{"compound": "Tl2ZrSe3", "space_group": "P21/m", "method": "r²SCAN+rVV10", "K0 [GPa]": 35}
{"compound": "tau-Hf3Ni20B6", "method": "r²SCAN", "K0 [GPa]": 243}
{"compound": "Li4UO5", "space_group": "I4/m", "method": "r²SCAN+U", "K0 [GPa]": 88}
{"compound": "clinopyroxene calcium magnesium metasilicate", "method": "LDA, Reuss's bound, as under hydrostatic pressure", "K0 [GPa]": 117, "measured": "bulk modulus 113 GPa (diopside)"}
{"compound": "Ag2AuGa4", "space_group": "C2/m", "method": "PET-OMat-S (machine-learned potential)", "K0 [GPa]": 57}
{"compound": "CaRhIr2B2", "space_group": "Cmmm", "method": "r²SCAN", "K0 [GPa]": 231}
{"compound": "Ag2NiV2O7", "space_group": "C2/c", "method": "r²SCAN+U", "K0 [GPa]": 64}
{"compound": "SrZnGe", "space_group": "P63/mmc", "method": "r²SCAN", "K0 [GPa]": 51}